Calculated properties

Task: estimate the DFT-HSE06 result for TaMo2 [Cmmm].
Answer: calculated energy gap 0.00 eV

Task: estimate the DFT-HSE06 result for SrLaCuTeS<sub>2</sub> [Cmcm, no. 63].
Answer: calculated energy gap 1.70 eV

Task: estimate the r2SCAN+rVV10 result for Cs2TaI5Cl [I4mm].
Answer: largest on-site spin moment (sphere-integrated) 0.51 Bohr magnetons

Task: estimate the HSE06+BSE result for TlSbF<sub>4</sub> [C2, no. 5] (-2% biaxial strain in the (001) plane).
Answer: electron–hole binding energy of the lowest direct excitonic state 1.230 eV, spectral position of the lowest-energy bright exciton 4.194 eV and n(589 nm) with excitonic effects 1.903